VFe2Ru (F-43m) by r2SCAN -> mean Bader basin volume (V) 9.6 Å³, mean Bader basin volume (Fe) 11.8 Å³, mean Bader basin volume (Ru) 17.4 Å³
Sc2Rh5CuB2 (P4/mbm) by r2SCAN -> mean Bader basin volume (Sc) 9.7 Å³, mean Bader basin volume (Rh) 16.7 Å³, mean Bader basin volume (Cu) 11.7 Å³, mean Bader basin volume (B) 7.4 Å³
C16H28N10O10Zn (P-1) by r²SCAN+rVV10 -> mean Bader basin volume (Zn) 9.0 Å³, mean Bader basin volume (C) 9.0 Å³, mean Bader basin volume (O) 17.7 Å³, mean Bader basin volume (N) 12.3 Å³, mean Bader basin volume (H) 4.1 Å³
Pt2Te2Se (R-3m) by r²SCAN+rVV10 -> mean Bader basin volume (Pt) 19.7 Å³, mean Bader basin volume (Te) 25.8 Å³, mean Bader basin volume (Se) 23.0 Å³
ScCu2Zn10 (Fmmm) by r2SCAN -> mean Bader basin volume (Sc) 12.3 Å³, mean Bader basin volume (Cu) 13.2 Å³, mean Bader basin volume (Zn) 14.6 Å³
In7Ga4 (P-6m2) by r2SCAN -> mean Bader basin volume (In) 25.7 Å³, mean Bader basin volume (Ga) 21.3 Å³
YPtSn4 (Cmcm) by r2SCAN -> mean Bader basin volume (Y) 18.0 Å³, mean Bader basin volume (Pt) 24.9 Å³, mean Bader basin volume (Sn) 26.3 Å³
SrAgCoF6 (P42nm) by r²SCAN+U -> mean Bader basin volume (Ag) 20.3 Å³, mean Bader basin volume (Sr) 17.6 Å³, mean Bader basin volume (Co) 7.3 Å³, mean Bader basin volume (F) 15.7 Å³